| Compound | Symmetry | Theory | Result |
|---|---|---|---|
| BaSeO4 | F-43m | revPBE+D3(BJ) | unit-cell volume (24 atoms) 460.4 Å³; volume per atom 19.18 Å³ |
| HgCdO2 | P3m1 | DFT-r2SCAN | unit-cell volume 67.68 Å³; number of atoms in the cell 4 |
| rhombohedral Ni3S2 | - | DFT-PBE | unit-cell volume (hexagonal axes, 15 atoms) 202.3 Å³ |
| GaInAg15P15N32 | I-4 | r²SCANh | unit-cell volume (128 atoms) 1422 Å³ |
| SnCr12Si3 | Fm-3 | DFT-HSE06 | unit-cell volume 740.5 Å³; number of formula units Z 4 |
| FeB-type MnB | Pnma | DFT-r2SCAN | unit-cell volume (Z = 4) 66.57 Å³ |
| In5Ca6Ge | Cmmm | DFT-r2SCAN | unit-cell volume 657.4 Å³; number of atoms in the cell 24 |
| Bi3AgBa2 | Pmm2 | r²SCAN+rVV10 | unit-cell volume 219.5 Å³; number of formula units Z 1 |
| AuAc2O2 | I4/mmm | DFT-r2SCAN | unit-cell volume (Z = 2) 235.5 Å³; volume per atom 23.55 Å³ |
| Co2Pt5RuSi8 | Cm | MACE-MPA-0 (machine-learned potential) | unit-cell volume (Z = 2) 456.6 Å³ |
| SrAg2SiS4 | I222 | optB88-vdW | unit-cell volume (16 atoms) 358.7 Å³; volume per atom 22.42 Å³ |
| BeMgSi2C3 | P63/mmc | DFT-r2SCAN | unit-cell volume 135.2 Å³; number of formula units Z 2 |
| Ni2LuNdC4 | Amm2 | DFT-r2SCAN | unit-cell volume 197.1 Å³; number of formula units Z 2 |
| Ag3AsO4 | P-43n | PET-MAD-S 1.6 (machine-learned potential) | unit-cell volume (16 atoms) 232.3 Å³ |
| Dy2O2S | P-3m1 | r²SCAN+rVV10 | unit-cell volume 81.15 Å³; number of atoms in the cell 5 |
| Na5SbS4I2 | Amm2 | r²SCAN+rVV10 | unit-cell volume 689.5 Å³; number of atoms in the cell 24 |
| TiSnB2O6 | R3 | DFT-r2SCAN | unit-cell volume (hexagonal axes) 350.1 Å³; number of formula units Z 3; volume per atom 11.67 Å³ |
| TaW | Imma | DFT-PBE | unit-cell volume 136.7 Å³; number of formula units Z 4 |
| AuTi2 | I4/mmm | DFT-r2SCAN | unit-cell volume 101.9 Å³; number of formula units Z 2 |
| CuAu-I ordered GaInAs2 | P-4m2 | DFT (LDA) | unit-cell volume 98.30 Å³; number of atoms in the cell 4 |
| CdCu2SiSe3Te | Cm | DFT-HSE06 | unit-cell volume (16 atoms) 384.9 Å³; volume per atom 24.05 Å³ |
| CdBeSeTe | Pmm2 | DFT-PBE | unit-cell volume 103.0 Å³; number of formula units Z 1 |
| Mo3La2O12 | C2/c | r²SCAN+U | unit-cell volume (Z = 4) 1034 Å³ |
| HfPt2Ga | P63/mmc | DFT-HSE06 | unit-cell volume (8 atoms) 136.1 Å³ |